Calculated properties

Q: What does PET-MAD-S 1.6 (machine-learned potential) give for Ca3MgAg2 (space group P4/mmm, tetragonal)?
A: The unit cell volume (Z = 1) is 162.2 Å³.

Task: estimate the PET-MAD-S 1.6 (machine-learned potential) result for CaMg2PAs (space group P3m1, trigonal).
Answer: unit-cell volume (Z = 1) 112.0 Å³